DFT results

formula, space group, system, functional, remark, result
Ti4O3F9, "C2, #5", -, r2SCAN+U, -, other spins edge below the valence band top 3.71 eV; other spins edge above the conduction band bottom 0.27 eV
PdSe2S2, "P-1, #2", -, r²SCAN, -, field gradient Vzz (Se) 32.4 ×10²¹ V/m²; field gradient's asymmetry (Se) 0.32; field gradient Vzz (S) 14.4 ×10²¹ V/m²; field gradient's asymmetry (S) 0.43; quadrupole coupling size (S) 24.1 MHz; highest NQR line (S) 12.4 MHz
Mg2CdO3, "P4/nmm, #129", -, HSE06, doubtful: it includes the strain energy of another functional's geometry, formation energy -2.16 eV/atom
6H-perovskite Ba3BiRu2O9, -, -, r²SCAN, -, net magnetic moment 0.00 μB/atom
Sc2Ru3Co, "R-3m, #166", -, LDA, -, lowest optical phonon at the zone centre (negative if imaginary) 105.2 cm⁻¹
Ni6Pd9In, P4/mmm, "double counting: fixed, kelvin: 600", PBEsol+DMFT at 600 K with a fixed double counting, -, "magnetic ions' share of the states at the poorer edge of the gap by DMFT, taken as 0 if there is no gap or a wide band sets it 0.00 %"
BaZr(AsO4)2, C2/m, -, r²SCAN, -, volume 16.0 Å³/atom
CoFeO(PO4), "Pnma, #62", -, r2SCAN+U, -, "rms displacement at 298 K (P, a) 0.068 Å; rms displacement at 298 K (P, b) 0.060 Å; rms displacement at 298 K (P, c) 0.067 Å; rms displacement at 298 K (O, a) 0.090 Å; rms displacement at 298 K (O, b) 0.087 Å; rms displacement at 298 K (O, c) 0.086 Å"
LaHgPO, P4/nmm, -, HSE06, -, mean electron effective mass 0.24 m_e
TeO3(0001) [R-3c] covered by SiO2(101) [P41212], -, -, r2SCAN+rVV10, -, work of separation 2.95 J/m²; shortest distance across 1.67 Å; interface dipole 0.93 eV
Hf6In2N, "Fm-3m, #225", -, r²SCAN, -, shear modulus 45.7 GPa; Young's modulus 123 GPa; Poisson ratio 0.35; density 12.5 g/cm³; hydrostatic bulk modulus 135 GPa; universal anisotropy index 1.8
Hf2Al3C4, P63/mmc, -, r²SCAN, -, net magnetic moment 0.00 μB/atom
Tb3MnB7, "Cmcm, #63", "(010) surface plane, outermost layer 2 B, subsurface Tb", r²SCAN, -, work function 3.13 eV
HfGeSe, "P4/nmm, #129", free carriers (electrons), HSE06 + SOC, -, highest power factor over relaxation time (300 K) 66 ×10¹⁰ W/(m K² s)
Nb2PtSe4S2, "C2/m, #12", -, r2SCAN+rVV10, -, states at the Fermi level per eV per atom of its element (Pt 5d) 0.12; states at the Fermi level per eV per atom of its element (Nb 4d) 0.32; states at the Fermi level per eV per atom of its element (Se 4p) 0.075; states at the Fermi level per eV per atom of its element (S 3p) 0.063
Ba3Mg7Zn2, "R-3m, #166", -, r²SCAN, -, computed band gap 0.00 eV
Zr5N4, I4/m, -, linear response in r2SCAN, -, electron-phonon coupling λ 0.83
Ba2RhTaO6, "Fm-3m, #225", -, PBEsol, -, lowest optical phonon at the zone centre (negative if imaginary) 121.2 cm⁻¹; birefringence (extraordinary less ordinary index) 0.000
Hf2ZnIn, P4/mmm, -, r²SCAN, -, resistivity times mean free path along worst axis 19.1 ×10⁻¹⁶ Ω m²
MgSeO4, "Cmce, #64", at 300 K, r²SCAN, -, lattice thermal conductivity (a) 2.1 W/(m K); lattice thermal conductivity (b) 2.2 W/(m K); lattice thermal conductivity (c) 2.3 W/(m K)
SrRh2O6, "P-31m, #162", "(10-10) surface plane, outermost layer a half layer of SrO2, subsurface Rh", r²SCAN, -, work function 5.01 eV
Bi3InSn2Se8, "C2/m, #12", "substitutional F on the Se site (F_Se), site 4i at 0.12 0 0.46, in the growth that favours it most", r2SCAN+rVV10 with HSE06 band edges, -, formation energy with Fermi level at valence band top (charge +1) 0.10 eV; formation energy with Fermi level at valence band top (charge 0) 0.75 eV
Ti4N3O, "Cmmm, #65", -, PBEsol, -, density of states within about 0.2 eV of the Fermi level 0.393 states/eV per atom
Rb3NaV2O7, "C2/m, #12", -, HSE06, -, computed band gap 5.07 eV